DFT results

Task: estimate the r2SCAN+rVV10, harmonic result for hexagonal KAuTe (No. 194).
Answer: RMS displacement of Te along one axis at 298 K (r2SCAN+rVV10) 0.125 angstrom